With PBE+D3(BJ), we obtain for AlBNAs [#187] a volume of the conventional unit cell (4 atoms) of 59.57 Å³.
Calculations on K2U2ZrS6 [#12] with r2SCAN+rVV10 yield a volume of the conventional unit cell of 600.8 Å³ and a number of atoms in the cell of 22.
Calculations on TiCl3 [C2/c] with r2SCAN+U yield a volume of the conventional unit cell of 365.3 Å³, a number of atoms in the cell of 16 and a volume per atom of 22.83 Å³.
Calculations on FeCu2Al4 [Fmmm] with r²SCAN yield a volume of the conventional unit cell of 383.3 Å³ and a number of formula units Z of 4.
Calculations on Lu2Rh2O7 [Fd-3m] with r²SCAN yield a volume of the conventional unit cell (88 atoms) of 1004 Å³.
Calculations on Sb2O5 [C2/c] with r2SCAN+U yield a volume of the conventional unit cell (28 atoms) of 322.8 Å³.
Calculations on Ca3Ti5O12 [#15] with r2SCAN+U yield a volume of the conventional unit cell of 1994 Å³, a number of atoms in the cell of 160 and a volume per atom of 12.46 Å³.
With PET-OMAD-S (machine-learned potential), we obtain for Ga5Al2As4Bi3 [#160] a volume of the conventional unit cell (hexagonal axes) of 1108 Å³ and a number of formula units Z of 3.
Calculations on GeSCl2 [#52] with r²SCAN yield a volume of the conventional unit cell (16 atoms) of 493.3 Å³.
Calculations on TiGeSi [Imm2] with HSE06 yield a volume of the conventional unit cell of 89.05 Å³ and a number of atoms in the cell of 6.
With PET-OMat-S (machine-learned potential), we obtain for CaLaIrCo [Amm2] a volume of the conventional unit cell of 192.5 Å³, a number of atoms in the cell of 8 and a volume per atom of 24.06 Å³.
With r²SCAN, we obtain for PbMg5S3Se3 [#8] a volume of the conventional unit cell (Z = 2) of 626.0 Å³.
With PBEsol+D3, we obtain for In4NPAs2 [Pm] a volume of the conventional unit cell (Z = 1) of 190.4 Å³.
With PBEsol, we obtain for Ti3NbAl6Pt6 [#25] a volume of the conventional unit cell of 242.6 Å³ and a number of atoms in the cell of 16.
Calculations on Ba2ZnPb [#225] with PBEsol yield a volume of the conventional unit cell (Z = 4) of 567.6 Å³.
Calculations on CoAl8 [I4/mmm] with WC yield a volume of the conventional unit cell (Z = 2) of 270.7 Å³ and a volume per atom of 15.04 Å³.
With r²SCAN, we obtain for rutile TiO2 [#136] a volume of the conventional unit cell of 62.70 Å³ and a number of formula units Z of 2.
Calculations on Sb2O2Te [#139] with r²SCAN yield a volume of the conventional unit cell (10 atoms) of 186.9 Å³.
With PBE, we obtain for SnSi4Ge5 [#44] a volume of the conventional unit cell of 479.0 Å³ and a number of formula units Z of 2.
With r²SCAN, we obtain for Cr2TaWO8 [#44] a volume of the conventional unit cell of 257.5 Å³, a number of formula units Z of 2 and a volume per atom of 10.73 Å³.
Calculations on MgBe2N2 [#164] with r²SCAN yield a volume of the conventional unit cell of 37.90 Å³ and a number of formula units Z of 1.
With HSE06, we obtain for AgAlSiTe3Se [#1] a volume of the conventional unit cell of 206.9 Å³ and a number of atoms in the cell of 7.
Calculations on Zn2PtO4 [#91] with r²SCAN yield a volume of the conventional unit cell of 312.5 Å³ and a number of formula units Z of 4.
With PBEsol, we obtain for HfCuZn [#189] a volume of the conventional unit cell of 138.1 Å³ and a number of atoms in the cell of 9.